DFT results

Compound & Space group & System & Theory & Remark & Result \\
\hline
orthorhombic Ba4MgSi2N6 & Fddd & - & DFT-r2SCAN & - & dimensionless Fröhlich coupling strength for electrons 2.54; electron polaron binding energy Ep 110 meV; electron polaron mass 1.5 m_0; average LO phonon energy 42 meV \\
rhombohedral NaTl(BH4)2 & R-3m & - & DFT-HSE06 & - & computed energy gap 4.99 eV \\
chalcopyrite AgInS2 & I-42d & nitrogen-on-sulfur substitution (N(S)) & DFT-HSE06 & - & emission bandwidth at 300 K for electron capture by a center of charge 0 0.30 eV \\
cubic Ba2AmRuO6 & Fm-3m & - & DFT-r2SCAN & - & magnetization 0.23 T; spin polarisation at the Fermi level 100 % \\
triclinic Fe2NbV3(PO4)6 & P1 & - & r²SCAN+U & - & number of electrons in occupied 3p states per P atom 1.0; occupied P 3p band centre relative to the VBM -6.91 eV; number of electrons in occupied 2p states per O atom 5.0; occupied O 2p band centre relative to the VBM -4.75 eV \\
MgAl2Ti3O10 & Amm2 & (201) surface & DFT-r2SCAN & - & surface energy 1.19 J/m2 \\
orthorhombic HfMnSi & Pnma & - & DFT-r2SCAN & - & DOS(EF) (with SOC) 0.25 per eV per atom; cohesive energy including spin-orbit coupling 5.36 eV atom⁻¹ \\
monoclinic Pd2Cu2As & C2/c & - & DFT-r2SCAN & - & imaginary part of the interband dielectric function at 0.5 eV 93; imaginary part of the interband dielectric function at 0.75 eV 54; imaginary part of the interband dielectric function at 1 eV 33; imaginary part of the interband dielectric function at 1.25 eV 26; imaginary part of the interband dielectric function at 1.5 eV 22; imaginary part of the interband dielectric function at 2 eV 18 \\
monoclinic Sr6Bi2SbP & P2_1/c & - & r²SCAN+rVV10 shifted to the HSE06 gap & - & computed absorption onset relative to the band gap 0.18 eV; lowest photon energy with direct absorption coefficient α_dir ≥ 10 μm⁻¹ 1.90 eV; coefficient of direct absorption for 589 nm light 18 per μm; ideal solar cell efficiency for a 0.5 μm thick absorber with direct absorption only 27.4 % \\
monoclinic Na2LaSbS4 & P2/m & - & HSEsol & doubtful & electron band mass 0.36 m_0 \\
amorphous zirconium lanthanum tellurium oxide (Zr/(Zr+La+Te) = 0.35, La/(Zr+La+Te) = 0.13) & - & - & r²SCAN with HSE06's shift & a learned potential made the glass & computed Tauc gap 3.825 eV; refractive index at 633 nm 2.129 \\
InAsP (P fraction 0.9375)/In0.875Al0.125As0.125P0.875 heterostructure on a (001) InP substrate & - & - & HSE06 with spin–orbit coupling & - & conduction band offset Ec(In0.875Al0.125As0.125P0.875) − Ec(InAs0.0625P0.9375) 0.135 eV; valence band offset Ev(InAs0.0625P0.9375) − Ev(In0.875Al0.125As0.125P0.875) 0.015 eV; computed band gap of InAs0.0625P0.9375 1.309 eV; computed band gap of In0.875Al0.125As0.125P0.875 1.460 eV \\